| Formula | Symmetry | Functional | Remark | Total magnetization [μB per formula unit] |
|---|---|---|---|---|
| Ir2B3 | R-3m | r2SCAN | - | 0.00 |
| CsHf4Ta2Te2Se2 | P-4m2 | r2SCAN+rVV10 | - | 0.00 |
| Y16LiSi31 | Fmm2, No. 42 | r2SCAN | - | 0.00 |
| neodymium oxide | P-3m1, No. 164 | PBEsol0 | other calculations of this phase find no net moment | 6.0 |
| YbB2 | P6/mmm | r2SCAN | the magnetic order is undecided | 0.00 |
| GaRhHf | P-62m, No. 189 | r2SCAN | - | 0.00 |
| Cu2Ni3W | Cm, No. 8 | r2SCAN | - | 0.00 |
| VCsN2 | C2/c, No. 15 | r2SCAN+rVV10 | - | 0.00 |
| Sn2NdLi | Cmcm, No. 63 | r2SCAN | 4f moments left out | 0.00 |
| ilmenite-type zinc metagermanate | - | HSE06 | - | 0.00 |
| Sn4VTe10 | P-3m1, No. 164 | HISS | another spin order may be lower | 1.95 |
| Pu2Rb5F12 | C2/m, No. 12 | r2SCAN+U | - | 9.00 |
| AlRuTi2 | Fm-3m, No. 225 | r2SCAN | the magnetic order is undecided | 0.25 |
| Sn2Pd9Mn | P4/mmm, No. 123 | r2SCAN | - | 4.87 |
| Cs3W2OCl10 | I4/mmm | r2SCAN+U+rVV10 | - | 0.00 |
| MnP-type zirconium monotelluride | - | r2SCAN+rVV10 | - | 0.00 |
| ScHgRbSe3 | Cmcm, No. 63 | r2SCAN | - | 0.00 |
| CoRh2Ru2 | R3m, No. 160 | BEEF-vdW | another spin order may be lower | 1.95 |
| IrV2B2 | Pnnm, No. 58 | PBEsol | - | 0.00 |
| cobalt tetrafluoride | P2_1/c, No. 14 | PBE+U | the magnetic order is undecided | 3.0 |
| NbCo6Ag5 | Cmmm | WC | another spin order may be lower | 7.23 |
| RaPdN2 | P2/m | r2SCAN | - | 0.00 |
| thallium(III) sulfide | P6_3mc, No. 186 | optB86b-vdW | - | 0.00 |
| Al2NiCo2 | R3m, No. 160 | HSE12 | another spin order may be lower | 4.22 |
| Ba2AlGe2 | P42/mmc | r2SCAN | - | 0.00 |
| Ca2Ag2SbAs | P3m1 | r2SCAN | - | 0.00 |
| cobalt phosphosulfide | Pbca, No. 61 | r2SCAN | - | 0.00 |
| aluminum phosphide | P-3m1, No. 164 | r2SCAN+rVV10 | - | 0.00 |
| Au5K2Cs3 | R-3m, No. 166 | r2SCAN | - | 0.00 |
| TaTi2B4 | Imm2, No. 44 | r2SCAN | - | 0.00 |
| Al3ZnTi5 | P6_3/mcm, No. 193 | r2SCAN | - | 0.00 |
| Ni3PtMn2 | P4/mmm, No. 123 | OFR2 | another spin order may be lower | 8.06 |